DFT-LDA run on CuMoPd2 in I4/mmm, tetragonal finished: theoretical E_gap = 0.00 eV
r2SCAN+rVV10 run on S4SiTe in C222_1, orthorhombic finished: theoretical E_gap = 1.67 eV